Computed values

Cd1 Cl6 Zn2 [C2/c, monoclinic] by HSE06 => calculated energy band gap 5.1 eV
Au1 Pd6 Zn2 [Fmmm, orthorhombic] by r²SCAN => shear modulus 44.7 GPa, Young's modulus E 123 GPa, lateral contraction ratio ν 0.38, crystallographic density Dx 12 g/cm3, bulk modulus of elasticity 167 GPa, A^U 3.4
B1 Be2 H1 O4 [Pbca, orthorhombic] by r²SCAN => Vzz at the H nucleus 3.73 ×10²¹ V/m², η of the EFG at H 0.08, H quadrupolar coupling constant CQ (absolute value) 0.258 MHz, H NQR frequency ν_NQR (highest line) 0.198 MHz, Vzz at the B nucleus 2.58 ×10²¹ V/m², η of the EFG at B 0.04
Co1 Li2 O8 W2 [P-1, triclinic] by r2SCAN+U and HSE06 => electronic contribution to the dielectric constant 4.21, ionic permittivity 9.77, real part of the refractive index 2.05, birefringence 0.113, reflectance in the transparent region below the gap 0.119, electronic polarisability 16.8 Å³ per formula unit
Cu3(TeO3)Cl3 [P-1] by r2SCAN+U => Vzz at the Te nucleus -44.4 ×10²¹ V/m², η of the EFG at Te 0.04
B4 Nb1 Ti2 [Immm, orthorhombic] by r²SCAN => elastic tensor component C44 229 GPa, elastic tensor component C55 227 GPa, elastic tensor component C66 267 GPa
Na3HoI6 [C2] by r2SCAN+rVV10 => average Na Bader charge 0.86 e, average Ho Bader charge 1.92 e, average I Bader charge -0.75 e
chalcopyrite BeSiAs2 [I-42d] by r²SCAN (remark: signs depend on the cell's orientation) => piezoelectric strain tensor component d14 -2.3 pC/N, piezoelectric strain tensor component d36 -2.1 pC/N
Br3 Cl1 Cs2 Hg1 [Immm, orthorhombic], +1% biaxial strain in the (100) plane, other dimensions held by TASK => calculated smallest valence-to-conduction band gap at the same k-point 3.022 eV
Ba1 Cu2 F2 Se2 Sr1 [P4mm, tetragonal], Br substituting for Se, site 1a at 0 0 0.5, in the growth that favours it most by r2SCAN with HSE06 band edges => defect formation energy with EF halfway between the VBM and CBM 1.81 eV
SrRhAg [Imma] by r²SCAN => width of the hyperbolic region 0.00 eV, avg. Im ε_inter for λ from 800 to 2500 nm 31
LaIrAs [P63/mmc] by r²SCAN => reflectance trough wavelength 490 nm, reflectivity at the dip wavelength 38 %